{"formula": "antiperovskite Ti3InN", "xc": "PBE", "mean atomic volume [Å^3/atom]": 14.8}
{"formula": "SnGeSiN4", "sg": "Pm, No. 6", "xc": "PBEsol", "remark": "doubtful", "enthalpy of formation [eV/atom]": -0.26}
{"formula": "CsK2Bi", "sg": "Fm-3m, No. 225", "case": "fixed CsK2Sb cell", "xc": "PBE0@PBE", "theoretical bandgap [eV]": 1.71}
{"formula": "MgZrCu2Sn2", "sg": "P-4m2, No. 115", "xc": "r2SCAN", "D_calc [g/cm3]": 6.71, "energy above the convex hull of competing phases [meV/atom]": -3, "cohesion energy [eV/atom]": 3.91, "density of states at the Fermi energy [per eV per atom]": 0.20}